hexagonal La-Au-Al compound LaAu₃Al in P6₃/mmc was studied in r2SCAN, where its electrons per atom (filled shells, La 5d) equals 2.1, its band centre from the Fermi level (filled shells, La 5d) equals -3.03 eV, its electrons per atom (filled shells, La 4f) equals 0.2, its band centre from the Fermi level (filled shells, La 4f) equals -2.73 eV, its electrons per atom (filled shells, Au 5d) equals 9.6 and its band centre from the Fermi level (filled shells, Au 5d) equals -5.06 eV.
monoclinic Na-Ga-Pb compound Na₅GaPb₂ in P2₁/m was studied in r2SCAN, where its energy above hull equals 36 meV/atom, its cohesive energy equals 1.94 eV/atom, its density equals 3.99 g/cm³ and its formation energy with spin-orbit coupling equals -0.225 eV/atom.
orthorhombic calcium tin fluoride (Ca₃SnF₂) in Cmcm ((001) plane strained biaxially by +1.6%) was studied in PBEsol (remark: doubtful), where its mean electronic relative permittivity equals 10.86 and its long-wavelength refractive index (mean over directions) equals 3.296.
Within HSE06+SOC, electrons in the conduction band of monoclinic Sr₂ZnPN in P2₁/m is found to have a Seebeck coefficient at 900 K (doping 1e+18 per cm³) of -715 μV/K, a Seebeck coefficient at 900 K (doping 1e+19 per cm³) of -517 μV/K, a Seebeck coefficient at 900 K (doping 1e+20 per cm³) of -320 μV/K and a Seebeck coefficient at 900 K (doping 1e+21 per cm³) of -133 μV/K.
Within r2SCAN, MnPd14Sn in P4/mmm is found to have a site moments (Mn) of 4.24 μB.
Within HSE06, ScNiCuZn in F-43m (remark: doubtful: it includes the strain energy of another functional's geometry) is found to have a formation energy of -0.32 eV per atom.
Within r²SCAN+U shifted to the HSE06 gap, CaNiSi₂O₆ clinopyroxene is found to have a refractive index at long wavelengths of 1.72, an electronic permittivity of 2.95, a refractive index at 589 nm of 1.73, a birefringence at long wavelengths of 0.034, a birefringence at 589 nm of 0.035 and a Abbe number of 66. When it is measured, the refractive index is 1.7513 (clinopyroxene, at 589 nm, middle principal value).
Within r2SCAN, hexagonal Y₂(SeO₃)₃ in P6₃/m is found to have an electron mass (in the ab plane) of 2.4 m_e and an electron mass (along c) of 0.76 m_e.
Within r²SCAN+U, Ce3Pu2O9 in I-4m2 is found to have a sizes of spin moments (with spin-orbit coupling, Pu) of 3.82 μB and a net spin moment (with spin-orbit coupling) of 9.63 μB per formula unit.
Within r²SCAN+rVV10, rhombohedral manganese platinum selenide (MnPt₃Se₈) in R3̄m (temperature: 600 K) is found to have a lattice thermal conductivity (a) of 16 W/(m K), a lattice thermal conductivity (b) of 16 W/(m K) and a lattice thermal conductivity (c) of 1.1 W/(m K).
Within HSE06+D3, hexagonal BSCl in P6₃mc is found to have a theoretical band gap of 3.61 eV.
Within r2SCAN, tetragonal Fe-Zn-Ga compound Fe₅Zn₂Ga in I4/mmm is found to have a quadrupole coupling size (Ga) of 3.32 MHz and a highest NQR line (Ga) of 1.66 MHz.
TlBr2Cl in Pnna was studied in r²SCAN+rVV10, where its formation energy equals -0.69 eV per atom.
Within r2SCAN, LaScGe2O7 in C2 is found to have a largest longitudinal e of 1.07 C/m², a largest longitudinal d of 12.3 pC/N, a largest shear d of 27.1 pC/N, a size of hydrostatic d of 4.4 pC/N, a largest longitudinal g of 95.5 mV m/N and a largest thickness coupling k2 of 5.7 %.
orthorhombic scandium gallium sulfide (Sc₃GaS₂) in Immm was studied in r2SCAN, where its states at the Fermi level per eV per atom of its element (Sc 3d) equals 0.29, its states at the Fermi level per eV per atom of its element (Ga 4s) equals 0.002, its states at the Fermi level per eV per atom of its element (Ga 4p) equals 0.18 and its states at the Fermi level per eV per atom of its element (S 3p) equals 0.029.
tetragonal silver cadmium aluminum telluride (AgCd₂AlTe₄) in I4̄2m was studied in r²SCAN and r²SCAN+rVV10, where its electronic permittivity equals 7.53, its ionic permittivity equals 2.57, its refractive index equals 2.74, its birefringence equals 0.013, its reflectance below the gap equals 0.217 and its electronic polarisability equals 42.4 Å³ per formula unit.
Within r²SCANh, TlCuZn12S14 in P1 is found to have a net magnetic moment of 0.00 μB per atom.
The (10-11) surface of LiCaPO4 in P63 (another cut) was studied in r2SCAN (remark: may be polar), where its surface energy equals 0.89 J/m².
A 2D form of trigonal Sc₂CF₂ in P3̄m1 (1 ML) was studied in PET-MAD-S 1.6+D3(BJ) (machine-learned potential), where its cleavage energy equals 0.58 J/m².
Within r²SCAN+rVV10, Rh(111) on LaScO3(001) (orthorhombic perovskite structure) is found to have a spacing of 1.77 Å.
Within r2SCAN, Mg14CdZnO16 in Pmmm is found to have an elastic constant (C11) of 292 GPa, an elastic constant (C12) of 103 GPa, an elastic constant (C13) of 102 GPa, an elastic constant (C22) of 297 GPa, an elastic constant (C23) of 103 GPa and an elastic constant (C33) of 291 GPa.
Within r2SCAN, W2VSi2Ge in Cmmm is found to have a formation energy of 0.18 eV per atom.
The point defect Oᵢ in α-ZnSO₄ (growth conditions giving the lowest defect formation energy) was studied in r²SCAN with HSE06 band edges (remark: By its imaginary polar vibration the perfect crystal would distort at 0 K, and these numbers are for the undistorted form), where its formation energy with Fermi level at valence band top (charge +1) equals 1.93 eV, its formation energy with Fermi level at valence band top (charge 0) equals 3.35 eV and its formation energy with Fermi level at valence band top (charge -2) equals 10.12 eV.
La on Ca's site in gamma-Ca2SiO4 in Pnma (site 4c at 0.22 0.25 0.49, in the growth that favours it most) was studied in r²SCAN with HSE06 band edges (remark: further charges may be stable), where its formation energy with Fermi level in mid gap equals -0.99 eV.